HSE06 with independent particles, at long wavelengths predicts that CrLi2O4 (space group No. 31) has a long-wavelength birefringence in the independent-particle approximation with HSE06 bands of 0.021 and a long-wavelength refractive index (HSE06-IPA) of 1.89.